Calculations on normal spinel magnesium indate with DFT (r2SCAN) yield a unit cell volume (Z = 8) of 715.7 Å³ and a volume per atom of 12.78 Å³.
Calculations on CdSnGeS4 (I-4) with r2SCAN+rVV10 yield a cell volume (Z = 2) of 323.1 Å³.
Calculations on W2MoO9 (P4/mmm) with MACE-MPA-0 (machine-learned potential) yield a unit-cell volume (Z = 1) of 172.3 Å³.
Calculations on TaTi3Si2Ge2 (Pmmm) with DFT (r2SCAN) yield a volume of the unit cell (Z = 1) of 124.2 Å³.
With MACE-MPA-0 (machine-learned potential), we obtain for BaSr2Ti3O9 (P3m1) a unit cell volume of 190.9 Å³ and a number of formula units Z of 1.
Calculations on Tl3Br5Cl (C2/m) with r2SCAN+rVV10 yield a unit cell volume of 1189 Å³ and a number of atoms in the cell of 36.
Calculations on Rb2GeTe5 (I4/mcm) with r2SCAN+rVV10 yield a unit cell volume of 1147 Å³ and a number of formula units Z of 4.
With PET-OMAD-S (machine-learned potential), we obtain for TaNbW2O8 (Cmm2) a volume of the unit cell of 274.0 Å³, a number of formula units Z of 2 and a volume per atom of 11.42 Å³.
With DFT (PBE), we obtain for Pd9Al (Cmmm) a unit cell volume (Z = 2) of 302.6 Å³.
With DFT (r2SCAN), we obtain for LaYInAl (Imm2) a unit cell volume of 217.8 Å³, a number of formula units Z of 2 and a volume per atom of 27.23 Å³.
With DFT (r2SCAN), we obtain for Cs2SrP2O7 (C2/c) a unit-cell volume of 834.2 Å³ and a number of formula units Z of 4.
With DFT (PBEsol), we obtain for zinc-blende GaN (F-43m) a cell volume (8 atoms) of 91.02 Å³.
Calculations on CaVB4 (P6/mmm) with r2SCAN-L yield a unit-cell volume of 57.81 Å³ and a number of atoms in the cell of 6.
With MS1, we obtain for ZrTiPd2Si2 (P-4m2) a conventional cell volume of 105.9 Å³, a number of atoms in the cell of 6 and a volume per atom of 17.64 Å³.
Calculations on ZrV2O5 (Cc) with r2SCAN+U yield a cell volume V of 363.2 Å³, a number of formula units Z of 4 and a volume per atom of 11.35 Å³.
Calculations on CaRh2Ge2 (I4/mmm) with PET-OMAD-S (machine-learned potential) yield a conventional cell volume (10 atoms) of 174.8 Å³.
With DFT (r2SCAN), we obtain for ZrNi4Si2 (P4_2/mnm) a unit-cell volume of 174.6 Å³ and a number of atoms in the cell of 14.
With DFT (PBEsol), we obtain for Li2BaP2 (I4/mmm) a unit cell volume of 192.3 Å³, a number of atoms in the cell of 10 and a volume per atom of 19.23 Å³.
Calculations on SrBaZr2O6 (P4/mmm) with DFT (PBEsol) yield a cell volume V of 144.2 Å³, a number of formula units Z of 1 and a volume per atom of 14.42 Å³.
Calculations on PrMnCo (Ima2) with MACE-MPA-0 (machine-learned potential) (remark: doubtful: it relaxed to a cell whose proportions differ from the given one's by over 8%) yield a volume of the unit cell (12 atoms) of 212.9 Å³ and a volume per atom of 17.74 Å³.
With DFT (r2SCAN), we obtain for Zr5CrSb2 (I4/mcm) a cell volume V of 692.8 Å³ and a number of atoms in the cell of 32.
Calculations on BiSe2 (C2/m) with DFT (r2SCAN) yield a cell volume V of 370.1 Å³ and a number of atoms in the cell of 12.
With hybrid DFT (HSE06), we obtain for Hf2GeN4 (Pnma) a unit cell volume of 348.9 Å³ and a number of atoms in the cell of 28.
Calculations on TaMo (Pm-3m) with EAM (force field) yield a conventional cell volume (2 atoms) of 33.45 Å³.
With rSCAN, we obtain for VFeP (F-43m) a unit-cell volume (Z = 4) of 149.9 Å³ and a volume per atom of 12.49 Å³.
Calculations on Fe2Ga3 (P-3m1) with DFT (LDA) yield a unit cell volume of 67.67 Å³ and a number of formula units Z of 1.
With revTPSS, we obtain for sulvanite-type copper tantalum sulfide a volume of the unit cell of 164.7 Å³ and a number of atoms in the cell of 8.
With DFT (r2SCAN), we obtain for LaYNi2Ge2 (P-3m1) a unit-cell volume (Z = 1) of 119.3 Å³ and a volume per atom of 19.88 Å³.
Calculations on HgCN2 (C2/m) with hybrid DFT (HSE06) yield a cell volume V (8 atoms) of 113.7 Å³.
With PET-MAD-S 1.6+D3(BJ) (machine-learned potential), we obtain for Fr3HCl2 (P-3m1) a cell volume V (Z = 1) of 232.5 Å³.
With HISS+SOC, we obtain for SnZn2HgS4 (P-42m) a cell volume V of 191.6 Å³, a number of atoms in the cell of 8 and a volume per atom of 23.95 Å³.
With DFT (r2SCAN), we obtain for Ag2Sb2MnSe6 (C2/c) a unit-cell volume (44 atoms) of 1054 Å³ and a volume per atom of 23.96 Å³.